Simulation summary

Ca3AgIn12 in No. 123 / r2SCAN / reflectance (450 nm) 81 % / reflectance (550 nm) 83 % / reflectance (633 nm) 83 % / reflectance (650 nm) 83 %
CrCoRh2 in Pmmm / r2SCAN / reflectance (450 nm) 63 % / reflectance (550 nm) 63 % / reflectance (633 nm) 66 % / reflectance (650 nm) 67 %
ZrPdCuSi2 in No. 119 / r2SCAN / reflectance (450 nm) 50 % / reflectance (550 nm) 51 % / reflectance (633 nm) 51 % / reflectance (650 nm) 50 %
Ti5NbSb2 in No. 115 / r2SCAN / reflectance (450 nm) 50 % / reflectance (550 nm) 57 % / reflectance (633 nm) 59 % / reflectance (650 nm) 59 %
Sc5RuZn4 in No. 123 / r2SCAN / reflectance (450 nm) 47 % / reflectance (550 nm) 45 % / reflectance (633 nm) 49 % / reflectance (650 nm) 49 %
Mo2P3 in No. 12 / r2SCAN / reflectance (450 nm) 42 % / reflectance (550 nm) 42 % / reflectance (633 nm) 45 % / reflectance (650 nm) 45 %
LaTa2Ru3 in No. 123 / r2SCAN / reflectance (450 nm) 54 % / reflectance (550 nm) 55 % / reflectance (633 nm) 57 % / reflectance (650 nm) 57 %
Hf2GeAs in No. 166 / r2SCAN / reflectance (450 nm) 47 % / reflectance (550 nm) 45 % / reflectance (633 nm) 39 % / reflectance (650 nm) 38 %
LaIr2In5 in No. 71 / r2SCAN / reflectance (450 nm) 47 % / reflectance (550 nm) 52 % / reflectance (633 nm) 52 % / reflectance (650 nm) 52 %
MgPt4CuAl2 in R-3m / r2SCAN / reflectance (450 nm) 46 % / reflectance (550 nm) 49 % / reflectance (633 nm) 57 % / reflectance (650 nm) 60 %
Nb6Ru5Cu in No. 71 / r2SCAN / reflectance (450 nm) 60 % / reflectance (550 nm) 59 % / reflectance (633 nm) 59 % / reflectance (650 nm) 59 %
Ag2PTeSe4 in P1 / r2SCAN+rVV10 / reflectance (450 nm) 37 % / reflectance (550 nm) 37 % / reflectance (633 nm) 37 % / reflectance (650 nm) 37 %